First-principles data

With r2SCAN+U shifted to the HSE06 gap, we obtain for CaMoO3 [P21/c] a n_∞ of 2.49, an ε_∞ of 6.19, an optical birefringence (λ → ∞) of 0.359, a birefringence at 589 nm of 0.577, a photon energy at which the direct absorption coefficient reaches 1 μm⁻¹ of 1.64 eV and a calculated E_onset − E_g of 0.26 eV.
Calculations on Sr3Co2TiO9 [C2, #5] with r2SCAN+U yield an absolute value of eQV_zz/h at the titanium nucleus of 10.2 MHz and a max. NQR freq. (Ti) of 2.01 MHz.
Calculations on HgInAsSe [R3m, #160] with hybrid DFT (HSE06) yield a calculated direct band gap of 0.20 eV.
With HSE06 with spin–orbit coupling, we obtain for holes in LiGeNbO5 [Pnma] a Seebeck coefficient S at T = 900 K and doping concentration 1e+18 cm⁻³ of 787 uV/K, a Seebeck coefficient S at T = 900 K and doping concentration 1e+19 cm⁻³ of 589 uV/K, a Seebeck coefficient S at T = 900 K and doping concentration 1e+20 cm⁻³ of 391 uV/K and a Seebeck coefficient S at T = 900 K and doping concentration 1e+21 cm⁻³ of 193 uV/K.
Calculations on glassy 63.6SiO2·13.6B2O3·22.7SrO with r2SCAN+rVV10 (remark: a learned potential made the glass) yield an electronic dielectric constant of 2.37 and a static dielectric constant of 5.99.
With optB86b-vdW, we obtain for Ag3AlGa2S6 [P31m, #157] a mean atomic volume of 18.7 Å³ per atom.
Calculations on Na3RhCl6 [P-31c] with r2SCAN shifted to the HSE06 gap yield a photon energy at which the direct absorption coefficient reaches 1 μm⁻¹ of 3.71 eV, a calculated E_onset − E_g of 0.09 eV, a photon energy at which the direct absorption coefficient reaches 10 μm⁻¹ of 3.84 eV, a direct-transition absorption coefficient α(589 nm) of 0.00 per μm and an ideal solar cell efficiency η (thickness L = 0.5 μm, direct absorption) of 0.6 %.
With hybrid DFT (HSE06), we obtain for a neutral native Sr interstitial in SrAu2ZnGa [I-4m2, #119] (vs. pure elements, 25 atoms/cell) (remark: doubtful: it includes the strain energy of another functional's geometry) an E_form of 1.97 eV.
With DFT (r2SCAN), we obtain for Y2CuAu4Al3 [P-4m2, #115] a formation enthalpy of -0.67 eV/atom.
With DFT (PBEsol), we obtain for 15R-ZnS (-3% uniaxial strain parallel to [1-100]) a low-frequency dielectric constant of 8.8. Experiment gives unstrained ZnS (phase not stated) a static permittivity of 8.6.
With PET-MAD-S 1.6 (machine-learned potential), we obtain for LuGeTe [P4/nmm, #129] a second-order elastic constant C44 of 43.72 GPa, an isotropic Poisson ratio (VRH) of 0.203, a speed of sound (longitudinal, polycrystalline) of 3.636 km/s, a transverse elastic wave velocity in the polycrystal of 2.221 km/s and a Debye temperature from elastic constants of 253.5 K.
With DFT (r2SCAN), we obtain for Ag6CuF12 [R-3, #148] a second-order elastic constant C15 of -2.6 GPa.
With DFT (r2SCAN), we obtain for Dy3CrO6 [R-3, #148] a volumetric mass density of 7.89 g/cm^3 and an E_hull (compound itself excluded from the hull) of 33 meV/atom.
Calculations on a H interstitial adjacent to Ge-site Y in quartz-type GeO2 with hybrid DFT (HSE06) (remark: the host may rearrange around Y_Ge–H_i(+2); Y_Ge can rearrange into a lower defect; the host may rearrange around Y_Ge(+1)) yield an association energy for (Y_Ge-H_i)²⁺ from Y_Ge⁺ + H_i⁺ (energy cost of separating the pair) of 0.68 eV.
Calculations on Li3Cr3SiO8 [R-3m] with r2SCAN+U shifted to the HSE06 gap yield a n_∞ of 1.93, an ε_∞ of 3.73, an optical constant n at 589 nm of 1.96, an optical birefringence (λ → ∞) of 0.174, a birefringence at 589 nm of 0.190 and an Abbe number V_d of 39.
With DFT (r2SCAN), we obtain for Sr2PtZn4Ga3 [P-4m2, #115] a mean Bader effective charge Q_B of Sr of 1.39 e, a mean Bader effective charge Q_B of Pt of -1.12 e, a mean Bader effective charge Q_B of Zn of -0.12 e and a mean Bader effective charge Q_B of Ga of -0.39 e.
With DFT (r2SCAN), we obtain for La2MnGe4 [Amm2, #38] a V_zz at the Mn nucleus of -1.81 ×10²¹ V/m², a (V_xx − V_yy)/V_zz at the Mn site of 0.30, an absolute value of eQV_zz/h at the manganese nucleus of 14.4 MHz and a max. NQR freq. (Mn) of 4.25 MHz.
Calculations on F on S's site in CdBeS2 [I-42d] (in the growth that favours it most) with r2SCAN with HSE06 band edges (remark: further charges may be stable) yield a formation energy at the VBM for charge state +1 of -0.18 eV, a formation energy at the VBM for charge state 0 of 2.11 eV, a formation energy at the VBM for charge state -1 of 4.33 eV and a formation energy at the VBM for charge state -2 of 8.78 eV.
Calculations on Sr3CuAg2As3 [R32, #155] (P = 4 GPa) with hybrid DFT (HSE06) yield a wavenumber of the lowest-lying optical phonon at the Brillouin zone centre (negative if imaginary) of 70.42 cm-1.
Calculations on C5H5O4Cl [P-1, #2] with r2SCAN+rVV10 yield a formation enthalpy of -0.63 eV/atom.
With r2SCAN+rVV10, we obtain for Hf2ZrSe6 [C2/m, #12] a CBM effective mass of 0.44 m₀.
With DFT (r2SCAN), we obtain for Co2Ni5Ir2 [P-1, #2] a cobalt 3d density of states at the Fermi energy per eV per cobalt atom of 0.97, a nickel 3d density of states at the Fermi energy per eV per nickel atom of 0.98 and an iridium 5d density of states at the Fermi energy per eV per iridium atom of 0.85.
With r2SCAN+rVV10 with HSE06 band edges, we obtain for interstitial H in Zn2TeSe [P-4m2] (in the growth that favours it most) a formation energy at the VBM for charge state +1 of 1.03 eV and a formation energy at the VBM for charge state -1 of 3.29 eV.
With DFT (r2SCAN), we obtain for PdNiGe2Si2 [R-3m, #166] a wavenumber of the lowest-lying optical phonon at the Brillouin zone centre (negative if imaginary) of 56.29 cm-1.
With LDA+U, we obtain for MnNiF6 [R-3, #148] a net magnetization of 0.62 μB per atom. In the lab, it shows a saturation moment per atom of 0.569 μB (LiSbF6 type, 4.2 K, magnetization vs 1/H).
With r2SCAN with HSE06 band edges, we obtain for O-site Cl in La2Zr2O7 [C2/m, #12] (2c site at fractional coordinates (0, 0, 0.5), growth optimized for forming this defect) a formation energy at the VBM for charge state +1 of -2.93 eV, a formation energy at the VBM for charge state 0 of 1.80 eV and a formation energy at the VBM for charge state -1 of 6.82 eV.
Calculations on Ti2SnS2Se4 [P3m1, #156] (fixed Hf2SnS2Se4 cell) with rVV10 (remark: doubtful: differences from other cells or methods may come from unequal k-meshes, smearings or other settings; without LO-TO splitting) yield a highest Γ-point phonon frequency of 301 cm-1.
With r2SCAN+rVV10, we obtain for HgC12N6H8Cl2 [P-1, #2] an E above hull of 347 meV/atom, an atomisation energy per atom of 4.89 eV/atom, a volumetric mass density of 2.53 g/cm^3 and a formation energy E_f calculated with spin–orbit coupling (SOC) of 0.049 eV/atom.
With DFT (r2SCAN), we obtain for rocksaline MgMoN2 a hole effective mass m_h* in the (001) plane of 0.34 m₀ and an effective hole mass along the crystallographic c axis of 1.1 m₀.
Calculations on C10H10Cl6CoN2 [P-1, #2] with r2SCAN+rVV10 yield a d_NN(N–H) of 1.03 Å, a d_NN(H–C) of 1.08 Å, a shortest C–C bond length of 1.38 Å, a d_NN(C–Cl) of 1.72 Å and a d_NN(Co–Cl) of 2.25 Å.
With r2SCAN with spin–orbit coupling, we obtain for electrons in TaNiB2 [Pnma] (remark: The undoped crystal's own electrons and holes change the coefficient by 10 μV/K or more up to 10²¹ per cm³ at 300 K, up to 10²¹ at 600 K and up to 10²¹ at 900 K, and the second set's often at heavier doping and lower temperature too. Those values, of which some even have their sign reversed, hang on the overlap, and on giving electrons and holes the same relaxation time. r2SCAN can close a real gap. HSE06 gives these bands no gap) a maximum S²σ/τ at 300 K of 0.014 ×10¹⁰ W/(m K² s), a maximum S²σ/τ at 600 K of 0.047 ×10¹⁰ W/(m K² s) and a maximum S²σ/τ at 900 K of 0.085 ×10¹⁰ W/(m K² s).
Calculations on RbCuO [I4/mmm, #139] with DFT (PBEsol) (remark: without LO-TO splitting) yield a highest Γ-point phonon frequency of 607 cm-1.